First-principles data

In4IBrCl2 (space group P2/m, no. 10) / r²SCAN+rVV10 / principal EFG component V_zz at the I site: 11.2 ×10²¹ V/m² / EFG asymmetry parameter η at the I site: 0.89 / size of the I NMR quadrupolar coupling C_Q: 186 MHz / highest ν_NQR(I): 50.1 MHz / principal EFG component V_zz at the Br site: -8.07 ×10²¹ V/m² / EFG asymmetry parameter η at the Br site: 0.71
NaInBr2 (space group Fd-3m, no. 227) / r²SCAN+rVV10 / principal EFG component V_zz at the Na site: -0.27 ×10²¹ V/m² / EFG asymmetry parameter η at the Na site: 0.00 / size of the Na NMR quadrupolar coupling C_Q: 0.672 MHz / highest ν_NQR(Na): 0.336 MHz / principal EFG component V_zz at the In site: 1.11 ×10²¹ V/m² / EFG asymmetry parameter η at the In site: 0.00
Sc2RhPuO8 (space group Cmmm, no. 65) / r²SCAN+U / principal EFG component V_zz at the Sc site: -2.11 ×10²¹ V/m² / EFG asymmetry parameter η at the Sc site: 0.71 / size of the Sc NMR quadrupolar coupling C_Q: 11.2 MHz / highest ν_NQR(Sc): 2.28 MHz / principal EFG component V_zz at the Rh site: 14.1 ×10²¹ V/m² / EFG asymmetry parameter η at the Rh site: 0.28
Cu5Au4Al (space group P-1) / r²SCAN / principal EFG component V_zz at the Al site: 1.30 ×10²¹ V/m² / EFG asymmetry parameter η at the Al site: 0.61 / size of the Al NMR quadrupolar coupling C_Q: 4.61 MHz / highest ν_NQR(Al): 1.30 MHz